compound; symmetry; system; functional; remark; result
HfZr4Fe5; P4/mmm; -; r²SCAN; -; volume per atom 16.0 A^3/atom
cubic pyrochlore Y2Ge2O7; -; -; r²SCAN; -; r2SCAN Boltzmann-transport lattice thermal conductivity κl along the best-conducting direction at room temperature 7.83 W/mK
Mg4Zn3Sb2O12; C2/c, #15; -; r²SCAN; -; "∂Eg/∂p 25.1 meV/GPa; computed band gap volume deformation potential -3.64 eV; computed volume deformation potential of the minimum direct band gap -3.60 eV; K 145 GPa"
HfNbSnC; P-3m1, #164; -; SevenNet-l3i5 (machine-learned potential); -; lowest optical phonon frequency at Γ (imaginary shown as negative) 41.33 1/cm
SrCa2Pd; Cmcm, #63; -; r²SCAN; -; "4d-projected local density of states at the Fermi level per eV per strontium atom 0.57; 3d-projected local density of states at the Fermi level per eV per calcium atom 0.34; 4d-projected local density of states at the Fermi level per eV per palladium atom 0.065"
Na2CrF4; P2_1/c, #14; (010) surface, 4.7 Å film; SCAN+rVV10; doubtful: it includes the strain energy of another functional's geometry; surface energy σ 0.40 J m⁻²
Y2Rh4Ga3Al; P-4m2, #115; -; r²SCAN; -; "unscreened plasma energy of the conduction electrons 4.32 eV; lowest bare plasma energy over all polarisations 3.67 eV; energy of the lowest-lying plasmon 13.74 eV; quasi-static Q_LSPR (−ε1/ε2) at 633 nm 0.24; solar absorptance of an opaque sample 38 %; T_vis of a 10 nm film 27 %"
Pb2HgO2I2; C2/m, #12; at 600 K; r2SCAN+rVV10; -; "frequency at 50% cumulative lattice thermal conductivity for 100 nm grains 37 1/cm; frequency at 90% cumulative lattice thermal conductivity for 100 nm grains 102 1/cm"
RbScO2; R-3m, #166; -; r²SCAN; -; "ε∞ 3.75; ionic contribution to the dielectric constant 13.5; refractive index (RI) 1.94; linear birefringence 0.129; sub-bandgap reflectance 0.102; electronic contribution to the polarizability 6.68 Å³ per formula unit"
Ag3Pd3RhO8; P-1, #2; -; r²SCAN; -; computed band-gap energy 0.00 eV
ZrRhIn; P-62m, #189; -; r²SCAN; -; "unscreened plasma frequency 2.57 eV; r.m.s. Fermi speed 2.45 ×10⁵ m/s; electrical resistivity times electron MFP 21.5 ×10⁻¹⁶ Ω m²; ħω_p,min 2.10 eV; maximum plasma energy ħω_p 3.32 eV; resistivity × MFP along the best axis 15.1 ×10⁻¹⁶ Ω m²"
CaSn2As2; R-3m, #166; -; r2SCAN+rVV10; -; "plasma frequency along the a axis 1.03 eV; b-axis plasma frequency 1.03 eV; ħω_p,c 0.80 eV; intraband plasma frequency maximised over crystal directions 1.03 eV"
P6/mmm CoSn(0001) on Fm-3m Al(111), fit 2; -; -; r2SCAN+rVV10; -; "W_sep 3.43 J m⁻²; closest atomic contact across the interface 2.30 Å; contact potential difference Φ(CoSn) − Φ(Al) 0.569 eV"
Ra3SrPo4; Cmmm, #65; -; r2SCAN+rVV10; -; "hull distance 19 meV atom⁻¹; cohesive energy per atom 3.83 eV per atom; ρ_calc 7.06 g/cm^3; formation energy per atom including spin-orbit coupling -1.645 eV per atom"
Sr2Ta2O7; Fd-3m, #227; valence-band holes; r2SCAN + SOC; -; "highest power factor normalised by the relaxation time at room temperature 16 ×10¹⁰ W/(m K² s); highest power factor normalised by the relaxation time at 600 K 31 ×10¹⁰ W/(m K² s); highest power factor normalised by the relaxation time at 900 K 36 ×10¹⁰ W/(m K² s)"
RbCu2TaTe4; Pma2, #28; temperature: 300, bands: hse06, carriers: electrons, doping: 19; strained cells' stresses (r2SCAN); -; longitudinal elastic stiffness given to AMSET 30 GPa
C12H10Cl2N2O4Pd; P-1, #2; -; r2SCAN + SOC; -; "valence-band spin splitting Δv 0.00 meV; linear spin-splitting coefficient for holes 0.00 eV Å; spin splitting ΔCB 0.00 meV; conduction band spin splitting parameter αc 0.00 eV Å"
HfNbTi2N2; Pm, #6; -; PBEsol+DMFT; -; "largest screened d-shell local moment in the paramagnetic phase 0.065 Bohr magnetons; max. d-shell μ_inst 1.706 Bohr magnetons; quasiparticle mass renormalization 1.125"
BeMn4Se3Te2; Imm2, #44; -; PBEsol; not the ground state; net magnetic moment μ 1.94 μB/atom
Li2Mn3I8; R-3m, #166; -; r2SCAN+U+rVV10; -; absolute local spin moment on Mn including SOC 4.63 Bohr magnetons
YbSeO4; Cmcm, #63; -; r²SCAN; -; "main component Vzz of the EFG tensor at Se -1.21 ×10²¹ V/m²; asymmetry parameter η of the Se EFG tensor 0.33"
C16H13BBrNO2; P21; -; r2SCAN+rVV10; -; volume per atom 9.9 A^3/atom
Li2MgSi; F-43m, #216; V_Li (q = 0) (next to 4 Li and 4 Mg), 64-atom cell; r²SCAN; -; largest atomic spin magnetic moment 0.050 Bohr magnetons
Zn3BeSe4; I-42m, #121; -; r²SCAN; -; "main Raman peak position 111 1/cm; percentage of the total Raman spectral area in the strongest line 21; absolute Raman efficiency of the dominant peak 120 ×10⁻⁹ per cm per sr; Raman scattering efficiency dS/dΩ summed over all modes 560 ×10⁻⁹ per cm per sr; orientationally averaged clamped-ion permittivity 6.18"